Calculated properties

Q: What does LDA give for full-Heusler YPd2Sn?
A: The density of states within about 0.2 eV of the Fermi level is 0.509 states/eV per atom and the mean Fermi velocity is 5.033 10⁵ m/s.

Q: What does r2SCAN give for the (01-1) surface plane of litidionite (KNaCuSi4O10) (terminated by a half-occupied layer of O over Si, O, a half-occupied layer of O and O)?
A: The filled surface states above valence top is 0.24 eV, the empty surface states below conduction bottom is 0.74 eV and the tensile surface stress averaged over directions is 0.6 N/m.

Task: estimate the r2SCAN result for CaNiSi2 [Cmcm, no. 63].
Answer: phonon energy below which half of the resistivity at 77 K lies 14 meV

Task: estimate the r2SCAN result for Ca2Zn5Ge3 [Ibam, no. 72].
Answer: mean Bader charge (Ca) 1.41 e, mean Bader charge (Zn) -0.04 e and mean Bader charge (Ge) -0.87 e